DFT results

[r2SCAN] Ba2Ge (Pnma, No. 62): magnetic moment per formula unit = 0.00 μB
[r2SCAN] Sn11OsO24 (Pmmm, No. 47): magnetic moment per formula unit = 0.00 μB
[LDA+U] double perovskite Sr2CrSbO6 (C2/m, No. 12) (remark: other calculations of this phase find no net moment): magnetic moment per formula unit = 3.0 μB
[r2SCAN+rVV10] wulfenite (lead(II) molybdate): magnetic moment per formula unit = 0.00 μB